[r²SCAN] MnNb3Se6 (space group P6_322), neutral V_Mn, Mn-rich: defect formation energy = 1.34 eV
[PET-OMat-S (machine-learned potential)] Ga6NAs4Sb (space group Cm), neutral V_As (site 4 of 4), 36-atom cell, from the pure elements: defect formation energy = 2.16 eV
[MACE-MPA-0+D3(BJ) (machine-learned potential)] MgZn6O7 (space group R3m), neutral V_Zn (site 1 of 6), 42-atom cell, from the pure elements: defect formation energy = 4.95 eV
[r2SCAN+rVV10] InGaAl3P5 (space group Cm), neutral V_P (site 4 of 5), 30-atom cell, from the pure elements (remark: doubtful: it includes the strain energy of another functional's geometry): defect formation energy = 4.65 eV